Calculated properties

Q: What does PET-OMat-S (machine-learned potential) give for Hf2Cu2SnSiAs2 [P-4m2, No. 115]?
A: The volume of the unit cell is 137.6 Å³, the number of formula units Z is 1 and the volume per atom is 17.21 Å³.

Task: estimate the r2SCAN result for La4RuSb [P21/m, No. 11].
Answer: volume of the unit cell (Z = 2) 385.3 Å³

Task: estimate the PBEsol result for Pt5P2 [C2/c, No. 15].
Answer: volume of the unit cell 425.0 Å³, number of atoms in the cell 28 and volume per atom 15.18 Å³

Q: What does MACE-MPA-0 (machine-learned potential) give for SrMnSn2 [I4/mmm, No. 139] (remark: not the ground state)?
A: The volume of the unit cell is 457.9 Å³ and the number of atoms in the cell is 16.

Task: estimate the r2SCAN+rVV10 result for H6Si5O2F4 [P1].
Answer: volume of the unit cell (34 atoms) 517.1 Å³

Q: What does r2SCAN give for YGa4AlAs6 [P3m1]?
A: The volume of the unit cell (12 atoms) is 293.0 Å³.

Task: estimate the MACE-MPA-0 (machine-learned potential) result for TiMoCSn [Pmm2, No. 25].
Answer: volume of the unit cell (4 atoms) 69.28 Å³

Q: What does r2SCAN+rVV10 give for ordered ZnSe0.25S0.75 [R3m, No. 160]?
A: The volume of the unit cell (hexagonal axes) is 481.9 Å³ and the number of atoms in the cell is 24.

Q: What does PET-OMAD-S (machine-learned potential) give for CdHgSSe [P3m1, No. 156]?
A: The volume of the unit cell is 213.7 Å³ and the number of formula units Z is 2.

Q: What does PBEsol give for MgAl2Si10O24 [P1, No. 1]?
A: The volume of the unit cell (37 atoms) is 694.9 Å³.

Q: What does PET-OMat-S (machine-learned potential) give for rutile germanium dioxide [P42/mnm, No. 136]?
A: The volume of the unit cell is 58.55 Å³ and the number of formula units Z is 2.

Task: estimate the r2SCAN result for AcRuCoO6 [P312, No. 149].
Answer: volume of the unit cell 117.9 Å³ and number of atoms in the cell 9